- non-crystalline Hf11.9Zr7.5Ta6.6Nb5.3O68.7: r2SCAN+rVV10 (remark: a learned potential made the glass) vibrational entropy at 300 K 2.36 k_B per atom, zero-point energy 69.8 meV/atom
- Ti2GaN (space group P6_3/mmc, No. 194), +0.8% uniaxial strain along [1-100]: PBEsol+DMFT electronic heat capacity coefficient γ 5.440 mJ/(mol K²)